Reported measurements

- I (orthorhombic, 298 K): standard entropy (experimental) 7 k_B per atom